Calculated properties

## monoclinic ZrGeSi (C2/c, #15)
PET-OMat-S (machine-learned potential) results
unit cell volume (Z = 4): 210.6 Å³
volume per atom: 17.55 Å³

## In3GaO6 (Ia-3)
hybrid DFT (HSE06) results
cell volume V: 976.0 Å³
number of formula units Z: 8